- LaRuSi2P (I4mm): r2SCAN net moment 0.00 μB/formula unit
- hexagonal dilithium peroxide (P63/mmc, no. 194): r2SCAN magnetic moment per formula unit 0.00 μB
- NiSi3P4 (P-43m, no. 215): r2SCAN magnetic moment per formula unit 0.00 μB
- monoclinic trinickel tetraselenide: r²SCAN+rVV10 magnetic moment per formula unit 0.4 μB
- MnTcF6 (Pmn21, no. 31): r²SCAN+U net magnetic moment 0.00 μB per formula unit
- InAl4BiSb4 (R3m): HSE06+D3 total magnetic moment per formula unit 0.00 μB
- SrLa3SbSe4 (P-1): r2SCAN total magnetic moment per formula unit 0.00 μB
- Ta4ReRu3 (Im-3m, no. 229): PBE net magnetic moment 0.00 μB per formula unit
- RbAsS2 (C2/c, no. 15): r²SCAN+rVV10 magnetic moment 0.00 μB per formula unit
- CuAlCr2Se6 (R3, no. 146): PBE (remark: another spin order may be lower) total spin moment 4.59 μB/formula unit
- CaMn2Sb2 (P-3m1, no. 164): LDA (remark: not the ground state) magnetic moment 7.04 μB/formula unit
- Cu5Sn2Te7 (C2): r²SCAN+rVV10 total spin moment 0.00 μB/formula unit